First-principles data

Crystal, Symmetry, System, Theory, Remark, Result
MoScCa2O6, P2_1/c, "(001) face, terminated by Ca2O2 over 2 O, from the bulk band edges", HSE, -, E_vac − E_VBM 3.1 eV
AsSF, P2_1/m, native fluorine interstitial, r2SCAN+rVV10 with HSE06 band edges, -, (0/1-) thermodynamic transition level above the valence band edge 1.14 eV; (0/1-) thermodynamic transition level below the conduction band edge 2.31 eV
Sn0.067Si0.933, Fd-3m, disordered solid solution, r²SCAN, -, formation enthalpy 0.0 eV per atom
HgAs2O6, P-31m, -, r²SCAN, -, Hg c-axis RMS displacement at 298 K 0.075 angstrom; rms displacement of Hg perpendicular to c at 298 K 0.093 angstrom; As c-axis RMS displacement at 298 K 0.077 angstrom; rms displacement of As perpendicular to c at 298 K 0.061 angstrom; O c-axis RMS displacement at 298 K 0.088 angstrom; rms displacement of O perpendicular to c at 298 K 0.078 angstrom
ReW2Ba2CsO12, C2/c, -, r²SCAN, -, weighted surface energy γ̄ (Wulff shape) 0.24 J/m2; percentage of total facet area from the dominant form in the equilibrium morphology 58 %; flatness of the Wulff polyhedron 3.02; elongation of the crystal's equilibrium form 1.11; sphericity of the equilibrium crystal shape 0.75; energy of formation of a 5 nm nanocrystal -2.543 eV per atom
plutonium trichloride (PuCl3), R-3, -, HSE, -, computed energy band gap 3.5 eV
Mo3KSe3, P6_3/m, -, HSE06 + spin-orbit coupling, -, Seebeck coefficient at zero doping and 600 K with 1/τ(E) ∝ DOS(E) -10 uV/K; Seebeck coefficient at zero doping and 900 K with 1/τ(E) ∝ DOS(E) -5 uV/K
C10H16Cl2N4O3, P-1, -, r2SCAN+rVV10, -, ΔE_hull 289 meV/atom; cohesive energy 4.41 eV per atom; density ρ 1.51 g/cc
C8H6I4, P-1, at 4.5 GPa, TASK, -, harmonic mean of the directional hole effective masses 0.811 m_0
Cu4BaSe3, Cmcm, +3% biaxial strain in the (100) plane, BEEF-vdW, -, computed energy band gap 0.0 eV
Hf2InN, R3m, -, MS-B86bl, -, mean atomic volume 17 Å³ per atom
Al2CuLiSe2S2, P-4, 2 + 2 superlattice, r²SCAN, -, mean atomic volume 21 Å³ per atom
hexagonal magnesium boron nitride, -, "vacancy-mediated magnesium self-diffusion, ion charge: 2, path: the easiest", r2SCAN on a learned potential's paths, -, barrier height for migration 1.05 eV
Au3SnBi2, Cmcm, -, r2SCAN+rVV10, -, bismuth 6s occupation number per atom 1.9; occupied Bi 6s band centre relative to E_F -11.07 eV; bismuth 6p occupation number per atom 3.2; occupied Bi 6p band centre relative to E_F -3.34 eV
In2Ag2AuPd2, C2/m, "(110) face, 11.3 Å film", r2SCAN+D3(BJ)-ATM, -, electron work function 4.1 eV
orpiment (As2S3), P21/c, "Mg on As's site, site 4e at 0.1 0.31 0.23", r2SCAN+rVV10 with HSE06 band edges, -, (3+/1+) thermodynamic transition level above the valence band edge 0.27 eV; (3+/1+) thermodynamic transition level below the conduction band edge 2.45 eV; (1+/1-) thermodynamic transition level above the valence band edge 0.96 eV; (1+/1-) thermodynamic transition level below the conduction band edge 1.76 eV
K2GaSb2, Pnma, -, r2SCAN+rVV10, -, conduction-band effective mass along a 0.48 m_0; electron effective mass along b 1.5 m_0; c-axis electron effective mass 1.9 m_0
Rb2CeAc2O6, C2/m, -, r2SCAN + spin-orbit coupling, -, VB spin splitting 0.00 meV; linear-in-k valence-band spin-splitting parameter 0.00 eV Å; spin splitting Δ_CB 0.00 meV; coefficient α of the linear-in-k spin splitting in the conduction band 0.00 eV Å
SnGdLi, P6_3mc, -, r²SCAN, -, magnetization M 0.0 Bohr magnetons per atom
NpRh2Cs2S6, C2/m, Mössbauer signal from 237Np nuclei, r2SCAN+rVV10, -, Np isomer shift δ (vs. NpAl2) -6 mm/s
Ba2CaB6O12, R-3c, holes, HSE06 + spin-orbit coupling, -, Seebeck coefficient at 300 K and a carrier concentration of 1e+18 cm⁻³ 720 uV/K; Seebeck coefficient at 300 K and a carrier concentration of 1e+19 cm⁻³ 522 uV/K; Seebeck coefficient at 300 K and a carrier concentration of 1e+20 cm⁻³ 323 uV/K; Seebeck coefficient at 300 K and a carrier concentration of 1e+21 cm⁻³ 121 uV/K
CdMg5S6, C2/m, -, HSE, -, computed minimum direct band gap 3.08 eV; computed band gap in the presence of spin-orbit coupling 3.06 eV
AgLaBaSe2S, Cmcm, at 600 K, r2SCAN+rVV10, -, phonon frequency at 50% of cumulative κ_lat (grain size 100 nm) 44 cm^-1; phonon frequency at 90% of cumulative κ_lat (grain size 100 nm) 114 cm^-1
tetragonal Cs2HgO2(101)/tetragonal Bi2O2Se(103) stack, -, -, r2SCAN+rVV10, -, ideal work of separation 0.63 J/m2; shortest interfacial contact distance 2.17 angstrom; interface dipole potential step ΔV -3.12 eV
Ir7Rh5, C2/m, -, r²SCAN, -, maximum ρλ over the transport axes 7.50 ×10⁻¹⁶ Ω m²
"magnesium-titanium-zirconium-boron metallic glass (40 at.% Mg, 21 at.% Ti, 18 at.% Zr and 21 at.% B)", -, -, r²SCAN, a learned potential made the glass; the alloy has partly unmixed, harmonic c_V at 500 K 0.608 kJ/(kg K); harmonic c_V at 600 K 0.619 kJ/(kg K)
amorphous Si94B6 oxynitride with 35% N, -, -, r²SCAN, a learned potential made the glass, static dielectric constant 5.26
tantalum pentoxide (Ta2O5), C2/m, -, r²SCAN, -, phonon free energy at 50 K 68 meV/atom; phonon free energy at 100 K 67 meV/atom; phonon free energy at 200 K 57 meV/atom; phonon free energy at 298 K 40 meV/atom; phonon free energy at 600 K -49 meV/atom; phonon free energy at 1000 K -221 meV/atom
NiCo2Ti3, C2/c, -, r²SCAN, -, formation enthalpy -0.3 eV per atom
Rb2Zn3SiP4, Ibam, -, r2SCAN+rVV10, -, formation enthalpy -0.5 eV per atom
Sn3Se4, R-3m, at 300 K, r2SCAN+rVV10, "metallic, and in good metals electrons carry most of the heat; the lattice part leaves out scattering by electrons, so may be too high", grain-interior phonon thermal conductivity parallel to a at 100 nm grain size 2.0 W/(m·K); lattice thermal conductivity along the b axis within a single 100 nm grain 2.0 W/(m·K); intragrain lattice thermal conductivity along c for a grain size of 100 nm 0.32 W/(m·K)
Al2BaSe4, Cccm, -, GGA-PBEsol, -, mean atomic volume 28 Å³ per atom